Calculated properties

CaCuO$_2$ (No. 5); r²SCAN+U; conventional cell volume: 324.7 Å³; number of atoms in the cell: 24
Rb4ScNp3Te8 (R-3m); r²SCAN+rVV10; unit-cell volume (hexagonal axes, 48 atoms): 1804 Å³
ErSb$_2$O$_4$Cl (No. 123); r²SCAN; unit cell volume: 123.4 Å³; number of formula units Z: 1
Mg4Pt7Ga6 (Im-3m); r²SCAN; unit-cell volume: 548.8 Å³; number of atoms in the cell: 34
Cs2CdCl4 (P21/m); GGA-PBE; unit cell volume: 565.3 Å³; number of formula units Z: 2
MgScAu2 (P4/mmm); SOGGA; cell volume V: 72.11 Å³; number of atoms in the cell: 4; volume per atom: 18.03 Å³
gallium(III) phosphide (GaP) (No. 166); r²SCAN; unit-cell volume (hexagonal axes, Z = 6): 247.7 Å³
RuAg$_4$ (No. 2); GGA-PBEsol (remark: not the ground state); cell volume (Z = 1): 80.18 Å³
PbGe$_3$ (No. 160); GGA-PBEsol; unit cell volume (hexagonal axes): 650.7 Å³; number of atoms in the cell: 24; volume per atom: 27.11 Å³
Nb$_4$CN$_2$ (No. 139); GGA-PBEsol; volume of the conventional unit cell: 166.8 Å³; number of formula units Z: 2
Ag$_2$CuSn (No. 31); PET-MAD-S 1.6 (machine-learned potential); conventional cell volume: 138.0 Å³; number of atoms in the cell: 8
β-mercurous molybdate; r²SCAN+D3(BJ); cell volume V (Z = 4): 492.8 Å³
ε-FeSi (P213); GGA-PBE; unit cell volume: 87.78 Å³; number of atoms in the cell: 8
SrCaAg$_2$Bi$_2$ (No. 11); GGA-PBEsol; unit-cell volume: 326.6 Å³; number of atoms in the cell: 12
MoReSe$_4$ (No. 187); rev-vdW-DF2; unit cell volume (6 atoms): 121.3 Å³
W2RuAl (I4/mmm); SevenNet-l3i5 (machine-learned potential); unit cell volume (Z = 2): 121.9 Å³
LiSr$_2$CuO$_4$ (No. 123); PBEsol0; volume of the unit cell: 102.0 Å³; number of atoms in the cell: 8
AgCuO$_2$ (No. 14); r²SCAN; unit cell volume: 92.57 Å³; number of atoms in the cell: 8
TiW$_2$ (No. 139); r²SCAN; cell volume (Z = 2): 95.58 Å³
CaAuGaAl$_2$ (No. 107); GGA-PBEsol; unit cell volume (10 atoms): 194.7 Å³
MgHfO3 (R-3); GGA-PBEsol; volume of the conventional unit cell (hexagonal axes, 30 atoms): 342.9 Å³
Be$_8$Se$_5$S$_3$ (No. 119); PET-MAD-S 1.6+D3(BJ) (machine-learned potential); unit cell volume: 507.4 Å³; number of atoms in the cell: 32
cesium aluminate (CsAlO$_2$) (No. 227); MACE-MPA-0 (machine-learned potential); unit cell volume (32 atoms): 554.9 Å³
tetratitanium heptoxide (Ti$_4$O$_7$) (No. 1); r²SCAN+U; volume of the unit cell: 236.5 Å³; number of atoms in the cell: 22
Cs$_3$RbTl$_2$H$_6$ (No. 164); r²SCAN+rVV10; unit cell volume: 304.4 Å³; number of formula units Z: 1; volume per atom: 25.37 Å³
NiSe$_4$ (No. 1); r²SCAN+rVV10; unit cell volume: 1366 Å³; number of formula units Z: 12
LiAgMgSiSe3Te (P1, #1); HSE06; volume of the unit cell (8 atoms): 206.6 Å³
BeTe (F-43m); PBE+D3; unit-cell volume (8 atoms): 174.0 Å³
In$_3$P$_2$Sb (No. 20); GGA-PBEsol; unit cell volume: 675.8 Å³; number of formula units Z: 4
Sn$_2$HfGeP$_4$ (No. 8); PET-MAD-S 1.6 (machine-learned potential); conventional cell volume (16 atoms): 425.2 Å³
zinc blende gallium(III) arsenide; r²SCAN+rVV10; volume of the conventional unit cell (Z = 4): 180.3 Å³
HfTaN2 (P63/mmc); r²SCAN; conventional cell volume (Z = 2): 88.32 Å³